We ran DFT-r2SCAN on amorphous molybdenum-titanium-aluminum (61 at.% Mo, 26 at.% Ti and 13 at.% Al) (remark: a learned potential made the glass; some cells are partly ordered; this method failed its lab check) and found that its combined electronic and vibrational thermal conductivity at 100 K is 2.34 W/mK, its combined electronic and vibrational thermal conductivity at 150 K is 3.34 W/mK, its combined electronic and vibrational thermal conductivity at 200 K is 4.27 W/mK, its combined electronic and vibrational thermal conductivity at 250 K is 5.18 W/mK, its combined electronic and vibrational thermal conductivity at 400 K is 7.87 W/mK and its combined electronic and vibrational thermal conductivity at 500 K is 9.69 W/mK.